compound, space group, functional, result
Pd3CuAu, "C2/c, No. 15", r2SCAN meta-GGA, minimum Pd–Cu interatomic distance 2.72 angstrom; minimum Cu–Au interatomic distance 2.73 angstrom; minimum Pd–Pd interatomic distance 2.73 angstrom
CaLa2GeN, "P4/mmm, No. 123", r2SCAN meta-GGA, minimum Ca–N interatomic distance 2.41 angstrom; minimum La–N interatomic distance 2.51 angstrom; minimum La–Ge interatomic distance 3.48 angstrom
TiInBi, "Fddd, No. 70", r2SCAN meta-GGA, minimum Ti–Ti interatomic distance 2.91 angstrom; minimum Ti–Bi interatomic distance 2.92 angstrom; minimum Ti–In interatomic distance 2.95 angstrom
Sc3IrCu2, "P-3m1, No. 164", r2SCAN meta-GGA, minimum Sc–Cu interatomic distance 2.77 angstrom; minimum Sc–Ir interatomic distance 2.77 angstrom
Sr(N3)2, Fddd, r2SCAN meta-GGA, minimum N–N interatomic distance 1.17 angstrom; minimum Sr–N interatomic distance 2.68 angstrom
PbAuAsO4, "P2/c, No. 13", r2SCAN meta-GGA, minimum As–O interatomic distance 1.69 angstrom; minimum Au–O interatomic distance 2.04 angstrom; minimum Pb–O interatomic distance 2.38 angstrom
PbInVCl6, "P312, No. 149", r2SCAN+U+rVV10, minimum V–Cl interatomic distance 2.40 angstrom; minimum Pb–Cl interatomic distance 2.87 angstrom; minimum In–Cl interatomic distance 3.11 angstrom
Ba2PuAmO6, "Immm, No. 71", r2SCAN+U, minimum Am–O interatomic distance 2.17 angstrom; minimum Pu–O interatomic distance 2.20 angstrom; minimum Ba–O interatomic distance 2.97 angstrom
Ag2(NO3)Cl, "Pnma, No. 62", r2SCAN meta-GGA, minimum N–O interatomic distance 1.25 angstrom; minimum Ag–Cl interatomic distance 2.60 angstrom; minimum Ag–O interatomic distance 2.61 angstrom
CuAu2Br6, "P21/c, No. 14", r2SCAN+rVV10, minimum Cu–Br interatomic distance 2.41 angstrom; minimum Au–Br interatomic distance 2.53 angstrom
Pd2Ag5Al, Pbam, r2SCAN meta-GGA, minimum Pd–Al interatomic distance 2.57 angstrom; minimum Ag–Ag interatomic distance 2.77 angstrom
CaRu4As12, Im-3, r2SCAN meta-GGA, minimum Ru–As interatomic distance 2.46 angstrom; minimum Ca–As interatomic distance 3.25 angstrom
Zr3Ni2AuZn3, "P-62m, No. 189", r2SCAN meta-GGA, minimum Ni–Zn interatomic distance 2.56 angstrom; minimum Au–Zn interatomic distance 2.60 angstrom; minimum Zr–Ni interatomic distance 2.73 angstrom
K3MgNi2F9, "P-3m1, No. 164", r2SCAN+U, minimum Mg–F interatomic distance 1.98 angstrom; minimum Ni–F interatomic distance 2.01 angstrom; minimum K–F interatomic distance 2.81 angstrom
C12H6N2S4, "P21/c, No. 14", r2SCAN+rVV10, minimum C–H interatomic distance 1.08 angstrom; minimum C–N interatomic distance 1.32 angstrom; minimum C–C interatomic distance 1.37 angstrom; minimum C–S interatomic distance 1.71 angstrom
Sr3Cu3(PO4)4, "P21/c, No. 14", r2SCAN+U, minimum P–O interatomic distance 1.52 angstrom; minimum Cu–O interatomic distance 1.91 angstrom; minimum Sr–O interatomic distance 2.45 angstrom